Values from experiment

- In (normal state): Sommerfeld coefficient (measured) 1.8 mJ/(mol K²)
- Mg (hex): Sommerfeld coefficient (measured) 1.3 mJ/(mol K²)
- CeMg3 (heavy fermion, from C/T fit): Sommerfeld coefficient (measured) 370 mJ/(mol K²)
- YNi2B2C (normal state): Sommerfeld coefficient (measured) 19 mJ/(mol K²)
- V0.3333TiS2: Sommerfeld coefficient (measured) 50 mJ/(mol K²)
- Sc0.759In0.241 (P63/mmc, DO19, total at zero field, including spin-fluctuation enhancement): Sommerfeld coefficient (measured) 24 mJ/(mol K²)
- Sn (extrapolated to 0 K): Sommerfeld coefficient (measured) 1.8 mJ/(mol K²)
- UPt (polycrystal, fit below 10 K with spin-wave term): Sommerfeld coefficient (measured) 110 mJ/(mol K²)
- CeSn3: Sommerfeld coefficient (measured) 42 mJ/(mol K²)
- Sb: Sommerfeld coefficient (measured) 0.11 mJ/(mol K²)
- Ga (α): Sommerfeld coefficient (measured) 0.6 mJ/(mol K²)
- Nb0.765Sn0.235 (0 K): Sommerfeld coefficient (measured) 12 mJ/(mol K²)
- W0.75Re0.25 (Im-3m, A2 (bcc)): Sommerfeld coefficient (measured) 2.3 mJ/(mol K²)
- CaGaSi: Sommerfeld coefficient (measured) 3.9 mJ/(mol K²)
- NbC0.479 (pressed powder): Sommerfeld coefficient (measured) 1.6 mJ/(mol K²)
- CeRh2Pt3: Sommerfeld coefficient (measured) 149 mJ/(mol K²)